Calculated properties

| compound | space group | system | functional | result |
|---|---|---|---|---|
| Ir1 V3 | Fm-3m, no. 225 | - | r2SCAN-L | density of electronic states g(E) within roughly 0.4 eV on either side of the Fermi level 0.799 states/eV per atom |
| ordered Hf0.5Ti0.5Se2 | C2/m, no. 12 | - | rVV10 | density of electronic states g(E) within roughly 0.4 eV on either side of the Fermi level 0.307 states/eV per atom; highest phonon frequency at q = 0 for the cell used in the calculation 269.0 1/cm |
| YCuZn | P31m | - | vdW-DF | density of electronic states g(E) within roughly 0.4 eV on either side of the Fermi level 0.713 states/eV per atom |
| Co2 Cu3 Zr3 | P31m, no. 157 | neutral antisite Cu on the Zr sublattice, 24 atoms per supercell | DFT-r2SCAN | density of electronic states g(E) within roughly 0.4 eV on either side of the Fermi level 0.718 states/eV per atom |
| Mo1 Nb11 | Cmmm, no. 65 | - | HSE12s | density of electronic states g(E) within roughly 0.4 eV on either side of the Fermi level 1.138 states/eV per atom |
| Nb2 Ta4 V1 | Cmmm, no. 65 | - | BLYP | density of electronic states g(E) within roughly 0.4 eV on either side of the Fermi level 1.057 states/eV per atom |
| In1 Ni8 Sc3 | P3m1, no. 156 | Lu atom occupying a Sc lattice site (next to 1 In, 12 Ni and 3 Sc), x_Lu = 11.1% | DFT-HSE06 | density of electronic states g(E) within roughly 0.4 eV on either side of the Fermi level 0.473 states/eV per atom |
| ordered ScZr0.5Ti0.5Ag4 | I4/mmm, no. 139 | - | AM05 | density of electronic states g(E) within roughly 0.4 eV on either side of the Fermi level 0.511 states/eV per atom; spin polarisation of the electronic states near the Fermi level 10.12 %; highest spin magnetic moment among all atomic sites 0.688 Bohr magnetons |